Computed values

Within r2SCAN+rVV10, Cs₃Rb₃CaCl₈ (R3̄m) is found to have an electric field gradient (EFG) Vzz at cesium nuclei of -7.37 ×10²¹ V/m², an electric field gradient asymmetry η at the cesium nucleus of 0.72, a magnitude of e²qQ/h at the Cs site of 0.611 MHz, a Cs NQR frequency ν_NQR (highest line) of 0.124 MHz, an electric field gradient (EFG) Vzz at rubidium nuclei of 3.32 ×10²¹ V/m² and an electric field gradient asymmetry η at the rubidium nucleus of 0.52.
La2Pd3CuSn4 (P-4m2) was studied in r²SCAN, where its electric field gradient (EFG) Vzz at lanthanum nuclei equals 4.74 ×10²¹ V/m², its electric field gradient asymmetry η at the lanthanum nucleus equals 0.33, its magnitude of e²qQ/h at the La site equals 23.6 MHz, its La NQR frequency ν_NQR (highest line) equals 5.01 MHz, its electric field gradient (EFG) Vzz at copper nuclei equals -0.72 ×10²¹ V/m² and its electric field gradient asymmetry η at the copper nucleus equals 0.00.
Within r2SCAN+U, TlNpNbO₆ (P3̄1c) is found to have an electric field gradient (EFG) Vzz at thallium nuclei of -6.53 ×10²¹ V/m², an electric field gradient asymmetry η at the thallium nucleus of 0.00, an electric field gradient (EFG) Vzz at niobium nuclei of 1.45 ×10²¹ V/m², an electric field gradient asymmetry η at the niobium nucleus of 0.00, a magnitude of e²qQ/h at the Nb site of 11.2 MHz and a Nb NQR frequency ν_NQR (highest line) of 1.87 MHz.
YNi₁₂B₆ (Cmc2₁) was studied in r²SCAN, where its electric field gradient (EFG) Vzz at yttrium nuclei equals 2.57 ×10²¹ V/m² and its electric field gradient asymmetry η at the yttrium nucleus equals 0.98.
Within r²SCAN, Sr₆Ag₂S (P2₁/c) is found to have an electric field gradient (EFG) Vzz at silver nuclei of 3.63 ×10²¹ V/m², an electric field gradient asymmetry η at the silver nucleus of 0.84, an electric field gradient (EFG) Vzz at sulfur nuclei of -0.77 ×10²¹ V/m², an electric field gradient asymmetry η at the sulfur nucleus of 0.75, a magnitude of e²qQ/h at the S site of 1.29 MHz and a S NQR frequency ν_NQR (highest line) of 0.700 MHz.
tetragonal erbium disilicide was studied in r²SCAN, where its electric field gradient (EFG) Vzz at silicon nuclei equals -2.30 ×10²¹ V/m² and its electric field gradient asymmetry η at the silicon nucleus equals 0.93.
Within r²SCAN, PtCu₂Sn₈ (C2/m) is found to have an electric field gradient (EFG) Vzz at copper nuclei of 1.46 ×10²¹ V/m², a magnitude of e²qQ/h at the Cu site of 7.74 MHz and a Cu NQR frequency ν_NQR (highest line) of 3.90 MHz.
Within r²SCAN, Li3Tl3PdO8 (R-3m) is found to have an electric field gradient (EFG) Vzz at lithium nuclei of 0.118 ×10²¹ V/m², an electric field gradient asymmetry η at the lithium nucleus of 0.91, a magnitude of e²qQ/h at the Li site of 0.114 MHz, a Li NQR frequency ν_NQR (highest line) of 0.064 MHz, an electric field gradient (EFG) Vzz at thallium nuclei of 20.7 ×10²¹ V/m² and an electric field gradient asymmetry η at the thallium nucleus of 0.01.
Within r2SCAN+U, CuIrAsO6 (C2/c) is found to have an electric field gradient (EFG) Vzz at copper nuclei of -20.8 ×10²¹ V/m², an electric field gradient asymmetry η at the copper nucleus of 0.16, a magnitude of e²qQ/h at the Cu site of 110 MHz, a Cu NQR frequency ν_NQR (highest line) of 55.5 MHz, an electric field gradient (EFG) Vzz at arsenic nuclei of 3.12 ×10²¹ V/m² and an electric field gradient asymmetry η at the arsenic nucleus of 0.17.
CeGdSe₃ (Pnma) was studied in r2SCAN+rVV10, where its electric field gradient (EFG) Vzz at gadolinium nuclei equals -5.63 ×10²¹ V/m², its electric field gradient asymmetry η at the gadolinium nucleus equals 0.46, its magnitude of e²qQ/h at the Gd site equals 173 MHz and its Gd NQR frequency ν_NQR (highest line) equals 89.4 MHz.
Within r²SCAN, RuRh₂Pt (R3̄m) is found to have an electric field gradient (EFG) Vzz at ruthenium nuclei of 1.37 ×10²¹ V/m², an electric field gradient asymmetry η at the ruthenium nucleus of 0.00, a magnitude of e²qQ/h at the Ru site of 15.2 MHz, a Ru NQR frequency ν_NQR (highest line) of 4.57 MHz, an electric field gradient (EFG) Vzz at rhodium nuclei of 1.09 ×10²¹ V/m² and an electric field gradient asymmetry η at the rhodium nucleus of 0.00.
Within r2SCAN+U, CeFe₂TiO₆ (P2₁/c) is found to have an electric field gradient (EFG) Vzz at iron nuclei of 13.4 ×10²¹ V/m², an electric field gradient asymmetry η at the iron nucleus of 0.19, an electric field gradient (EFG) Vzz at titanium nuclei of 2.85 ×10²¹ V/m², an electric field gradient asymmetry η at the titanium nucleus of 0.87, a magnitude of e²qQ/h at the Ti site of 17.0 MHz and a Ti NQR frequency ν_NQR (highest line) of 3.35 MHz.